{"formula": "Pb2UTeO8", "sg": "P21/c, monoclinic", "case": "T = 300 K", "xc": "r2SCAN meta-GGA", "frequency below which heat is carried (50%) [cm-1]": 41, "frequency below which heat is carried (90%) [cm-1]": 233}
{"formula": "La5Rh", "sg": "C2/m", "xc": "r2SCAN meta-GGA", "elastic constant (C11) [GPa]": 47.1, "elastic constant (C12) [GPa]": 16.8, "elastic constant (C13) [GPa]": 11.3, "elastic constant (C22) [GPa]": 71.9, "elastic constant (C23) [GPa]": 13.4, "elastic constant (C33) [GPa]": 37.2}
{"formula": "CaPdAu4", "sg": "F-43m, cubic", "xc": "r2SCAN meta-GGA", "field gradient Vzz (Ca) [×10²¹ V/m²]": 0.00, "field gradient Vzz (Pd) [×10²¹ V/m²]": 0.00}
{"formula": "Y3AsO7", "sg": "Cmcm", "case": "electrons", "xc": "r²SCAN with spin–orbit coupling", "highest power factor over relaxation time (300 K) [×10¹⁰ W/(m K² s)]": 3.4, "highest power factor over relaxation time (600 K) [×10¹⁰ W/(m K² s)]": 9.3, "highest power factor over relaxation time (900 K) [×10¹⁰ W/(m K² s)]": 17}
{"formula": "Rh2SiAs", "sg": "Pmc21, orthorhombic", "xc": "DFT (PBEsol)", "remark": "without LO-TO splitting", "highest zone-center phonon [cm⁻¹]": 393}
{"formula": "BaMg2Sn2", "sg": "I4/mmm", "xc": "r2SCAN meta-GGA", "unscreened plasma energy of free electrons [eV]": 2.07, "least unscreened plasma energy over polarisations [eV]": 2.01, "lowest plasmon [eV]": 11.26, "sunlight absorbed by an opaque piece [%]": 52, "daylight through a 10 nm film [%]": 20, "width of hyperbolic range [eV]": 0.00}
{"formula": "NdRh3Si2", "sg": "P6/mmm, hexagonal", "xc": "r2SCAN meta-GGA", "unscreened plasma energy of free electrons [eV]": 5.16, "least unscreened plasma energy over polarisations [eV]": 2.94, "lowest plasmon [eV]": 18.01, "sunlight absorbed by an opaque piece [%]": 39, "daylight through a 10 nm film [%]": 26, "width of hyperbolic range [eV]": 0.23}
{"formula": "half-Heusler YPdBi", "sg": "F-43m", "case": "holes", "xc": "HSE06 with spin–orbit coupling", "Seebeck coefficient at 300 K (doping 1e+18 per cm³) [μV/K]": 103, "Seebeck coefficient at 300 K (doping 1e+19 per cm³) [μV/K]": 160, "Seebeck coefficient at 300 K (doping 1e+20 per cm³) [μV/K]": 52}
{"formula": "Cd2ZnO3", "sg": "Imm2, orthorhombic", "xc": "r2SCAN meta-GGA", "energy above hull [meV/atom]": 77, "cohesive energy [eV/atom]": 3.33, "density [g/cm³]": 6.40}
{"formula": "Rh2Pt", "sg": "Immm, orthorhombic", "xc": "HISS", "lowest optical phonon at the zone centre (negative if imaginary) [cm⁻¹]": 129.5}
{"formula": "Tl2GaAlTe4(110) slab", "sg": "I-42m, tetragonal", "xc": "r²SCAN+rVV10", "surface ionization energy [eV]": 4.6}
{"formula": "HfRh4Zn2In", "sg": "P4/mmm, tetragonal", "xc": "PBEsol with spin–orbit coupling", "highest phonon energy [meV]": 30}
{"formula": "Sr2Y3N4", "sg": "R-3m, rhombohedral", "xc": "DFT (PBEsol)", "magnetic moment [μB per atom]": 0.0}
{"formula": "ZrCu3S4", "sg": "I-42m, tetragonal", "xc": "r²SCAN+SOC", "remark": "doubtful: it includes the strain energy of another functional's geometry", "formation energy [eV per atom]": -0.8}
{"formula": "C10H12N4O", "sg": "P2/c, monoclinic", "xc": "r²SCAN+rVV10", "electrons per atom (filled shells, C 2p)": 2.7, "band centre from the valence band top (filled shells, C 2p) [eV]": -5.39, "electrons per atom (filled shells, H 1s)": 0.6, "band centre from the valence band top (filled shells, H 1s) [eV]": -7.32, "electrons per atom (filled shells, O 2p)": 5.0, "band centre from the valence band top (filled shells, O 2p) [eV]": -5.11}
{"formula": "Sc4InSnN2", "sg": "P-6m2, hexagonal", "xc": "r2SCAN meta-GGA", "unscreened plasma energy of free electrons [eV]": 3.94, "least unscreened plasma energy over polarisations [eV]": 1.43, "lowest plasmon [eV]": 13.05, "plasmonic quality −ε1/ε2 at 633 nm": 0.19, "sunlight absorbed by an opaque piece [%]": 46, "daylight through a 10 nm film [%]": 38}